First-principles data

With r2SCAN, we obtain for a (10-12) slab of Au1 Rb1 Zn1 (P-3m1) (remark: perhaps lowered by a distortion) a surface energy σ of 0.4 J/m².

Calculations on a (0001) slab of As8 Cu1 Pt3 (R-3) with r2SCAN+rVV10 yield a surface energy σ of 1.5 J/m².

Calculations on a (102) slab of In2 Si1 Te1 (I-42d) with r2SCAN+rVV10 yield a surface energy σ of 0.7 J/m².

With r2SCAN+rVV10, we obtain for a (110) slab of Ca2 Ni3 O8 (C2/m) (spin-paired calculation) (remark: may be polar) a surface energy σ of 1.7 J/m².

With r2SCAN, we obtain for a (110) slab of rutile molybdenum(IV) oxide (P4_2/mnm) a surface energy σ of 0.9 J/m².

With MACE-MPA-0 (machine-learned potential), we obtain for a (100) slab of Ba2 H1 I1 O1 (C2/m) (18.2 Å slab) a surface energy σ of 0.3 J/m².

Calculations on the (140) surface of Bi2MoO6 (Pca21) with r2SCAN+U (remark: perhaps lowered by a distortion) yield a surface energy σ of 0.5 J/m².

Calculations on the (110) surface of AuAl (I4/mcm) (12.3 Å film) with PBEsol+D3(BJ) (remark: doubtful: it includes the strain energy of another functional's geometry) yield a surface energy σ of 1.1 J/m².

With SevenNet-l3i5 (machine-learned potential), we obtain for the (001) surface of NbNiB2 (Pnma) (12.2 Å film) a surface energy σ of 2.6 J/m².

Calculations on a (201) slab of C4 Ti3 Zr1 (Cmmm) with r2SCAN yield a surface energy σ of 1.7 J/m².

With LDA, we obtain for a (171) slab of Cu1 Ge4 Hf2 (Cmcm) a surface energy σ of 1.6 J/m².

Calculations on a (001) slab of SrSeO4 (strontium selenate) (I4_1/a) (9.1 Å slab) with HSE06 yield a surface energy σ of 0.4 J/m².

With r2SCAN, we obtain for a (112) slab of Ga3 Ge1 Na1 (P4/mmm) a surface energy σ of 0.5 J/m².

Calculations on a (100) slab of Ca1 Fe6 O10 (P-1) with r2SCAN+U yield a surface energy σ of 1.2 J/m².

With PET-OMat-S (machine-learned potential), we obtain for a (010) slab of Fe4 Mn1 Ni1 (Amm2) (8.5 Å slab) a surface energy σ of 2.4 J/m².

With r2SCAN, we obtain for the (010) surface of Na2Er2B2SeO10 (P21/c) a surface energy σ of 0.9 J/m².

Calculations on a (001) slab of Ir2 Si2 Sr1 (P4/nmm) with r2SCAN yield a surface energy σ of 1.2 J/m².

Calculations on a (122) slab of OF2 (oxygen difluoride) (Aea2) with r2SCAN+rVV10 yield a surface energy σ of 0.1 J/m².

With r2SCAN, we obtain for a (001) slab of K2SnCl4·H2O (Pnma) (terminated by a half layer of Cl, with H (out of HO), Sn, O (out of HO), H, a half layer of Cl, 2 K, 2 Cl, 2 Cl, 2 K, 2 Cl, H, HO, Sn, Sn, HO, H, 2 Cl and 2 K beneath) a surface energy σ of 0.2 J/m².

With r2SCAN, we obtain for a (10-10) slab of Al2 C1 Ga1 (P6_3/mmc) (7.9 Å slab) a surface energy σ of 1.4 J/m².

Calculations on the (110) surface of NaAgIn2S4 (Imma) with r2SCAN yield a surface energy σ of 0.4 J/m².

Calculations on a (001) slab of Al1 Y1 (Cmcm) (Al1 Y1-terminated, with Al1 Y1 beneath) with r2SCAN yield a surface energy σ of 1.3 J/m².

With r2SCAN+rVV10, we obtain for a (0001) slab of Ag5 Cu3 Pt8 (R-3m) a surface energy σ of 1.6 J/m².

With r2SCAN, we obtain for a (111) slab of Pr2 S2 Se1 (Pnma) a surface energy σ of 0.7 J/m².

Calculations on a (0001) slab of I2 Sc2 Te1 (R-3m) with r2SCAN+D4 yield a surface energy σ of 0.1 J/m².

Calculations on the (02-27) surface of HfTi2Nb4 (R-3m) with r2SCAN yield a surface energy σ of 2.1 J/m².

Calculations on a (110) slab of Pu2C3-type dithorium tricarbide with r2SCAN yield a surface energy σ of 1.3 J/m².

Calculations on the (0001) surface of La3Mg3Ni2Zn (P-62m) (no spin) with r2SCAN yield a surface energy σ of 1.0 J/m².

Calculations on a (110) slab of Ge1 Ru2 Ti1 (Fm-3m) (6.4 Å slab) with PBEsol yield a surface energy σ of 2.5 J/m².

Calculations on a (001) slab of Cu1 Hf1 Pd1 (I4mm) with r2SCAN yield a surface energy σ of 2.1 J/m².

With r2SCAN+rVV10, we obtain for a (102) slab of Au3 Ni1 (P4/mmm) a surface energy σ of 1.4 J/m².

With r2SCAN+rVV10, we obtain for a (11-1) slab of Cl7 Na3 Sn1 (Cm) a surface energy σ of 0.2 J/m².